DFT results

* tetragonal IrRuZrSi₂ in I-4m2: HISS volume of the unit cell (10 atoms) 151.8 Å³
* tetragonal germanium(IV) oxide in I4₁/amd: SevenNet-l3i5+D3(BJ) (machine-learned potential) unit cell volume (12 atoms) 128.0 Å³, volume per atom 10.67 Å³
* Zr3TiO8 in I-42m: MACE-MPA-0 (machine-learned potential) cell volume V (24 atoms) 277.1 Å³
* orthorhombic V₅Mo in Cmmm: DFT-HSE06 unit-cell volume 161.0 Å³, number of atoms in the cell 12
* orthorhombic ordered ScSe₀.₇₅S₀.₂₅ in Cmmm: DFT-PBEsol volume of the unit cell 304.5 Å³, number of atoms in the cell 16
* tetragonal InPt₂SrGe in P4/nmm: DFT-r2SCAN unit cell volume (10 atoms) 212.3 Å³, volume per atom 21.23 Å³
* monoclinic Na₂ScCO₇P in P2₁/m: PBE0 volume of the unit cell (24 atoms) 322.1 Å³, volume per atom 13.42 Å³
* triclinic Mo₅TaHTe₈ in P-1: DFT-r2SCAN unit cell volume (30 atoms) 749.4 Å³
* monoclinic SnMo₂ZrSe₈ in P2/m: rev-vdW-DF2 unit cell volume 274.4 Å³, number of formula units Z 1
* NaSc2NbO6 in R3: MACE-MPA-0 (machine-learned potential) cell volume V (hexagonal axes) 375.3 Å³, number of formula units Z 3
* hexagonal Zr₃PbO₂ in P6₃/mmc: r2SCAN+rVV10 unit cell volume 222.5 Å³, number of formula units Z 2
* tetragonal Ag₂MgGeSe₄ in I-4: DFT (LDA) volume of the unit cell 394.4 Å³, number of atoms in the cell 16
* monoclinic Ga₂In₃P₄Sb in Cm: DFT-r2SCAN volume of the conventional unit cell (20 atoms) 502.4 Å³
* trigonal MoVZr in P3m1: DFT-PBEsol unit cell volume (3 atoms) 49.43 Å³
* tetragonal CuMoHf in P4/nmm: HSE12 unit cell volume 97.31 Å³, number of formula units Z 2
* hexagonal LaBr3 in P63/m: SCAN unit cell volume 252.5 Å³, number of formula units Z 2
* tetragonal CaAgCsTe₂ in I-4m2: PET-OMat-S+D3(BJ) (machine-learned potential) volume of the conventional unit cell (Z = 2) 355.8 Å³
* monoclinic PbIn₂Br₂I₂ in C2/m: CHGNet 0.3.0 (machine-learned potential) conventional cell volume 555.8 Å³, number of formula units Z 2
* cubic BiPd₄Mn₄Sb₃ in P-43m: PET-OMat-S (machine-learned potential) unit cell volume 245.0 Å³, number of atoms in the cell 12
* orthorhombic Co₇Fe₃ in Amm2: DFT-PBEsol unit cell volume 211.2 Å³, number of formula units Z 2
* cubic Pd₂MnAs in Fm-3m: DFT-r2SCAN unit cell volume 244.6 Å³, number of formula units Z 4
* monoclinic dibarium germanate in P2₁/c: DFT-PBEsol conventional cell volume (28 atoms) 467.2 Å³
* triclinic VZnSF₅ in P-1: DFT-r2SCAN cell volume V (Z = 2) 314.1 Å³
* HfPd3 in Pm-3m: DFT-PBEsol volume of the conventional unit cell 61.93 Å³, number of atoms in the cell 4